DFT results

Compound	Case	Functional	Remark	Substitution energy [eV]
skutterudite Pt<sub>4</sub>ThGe<sub>12</sub>	point defect Au<sub>Pt</sub>, substituted fraction x = 1/8	r2SCAN+SOC	doubtful: it includes the strain energy of another functional's geometry	0.99